Computed values

r²SCAN predicts that Cu3FeS4 (#215) has a CV,m at 50 K of 46.4 J/(mol K), a CV,m at 100 K of 104.0 J/(mol K), a CV,m at 200 K of 162.4 J/(mol K), a CV,m at 298 K of 180.8 J/(mol K), a CV,m at 600 K of 194.4 J/(mol K) and a CV,m at 1000 K of 197.6 J/(mol K).

r²SCAN gives orthorhombic perovskite SmRhO3 a CV,m at 50 K of 15.5 J/(mol K), a CV,m at 100 K of 41.0 J/(mol K), a CV,m at 200 K of 78.0 J/(mol K), a CV,m at 298 K of 97.5 J/(mol K), a CV,m at 600 K of 116.5 J/(mol K) and a CV,m at 1000 K of 121.5 J/(mol K).

r²SCAN+U+rVV10 gives Cs3CoCl5 (I4/mcm) a CV,m at 50 K of 124.2 J/(mol K), a CV,m at 100 K of 176.4 J/(mol K), a CV,m at 200 K of 207.0 J/(mol K), a CV,m at 298 K of 216.0 J/(mol K), a CV,m at 600 K of 222.3 J/(mol K) and a CV,m at 1000 K of 224.1 J/(mol K).

r²SCAN gives Mg2SeS (I-42d) a CV,m at 50 K of 21.6 J/(mol K), a CV,m at 100 K of 49.2 J/(mol K), a CV,m at 200 K of 79.2 J/(mol K), a CV,m at 298 K of 89.6 J/(mol K), a CV,m at 600 K of 97.2 J/(mol K) and a CV,m at 1000 K of 98.8 J/(mol K).